First-principles data

* Y4AsTe2Se in P2/m: r2SCAN+rVV10 reflectance at 450 nm 21 %, reflectance at 550 nm 22 %, reflectance at 633 nm 29 %, reflectance at 650 nm 34 %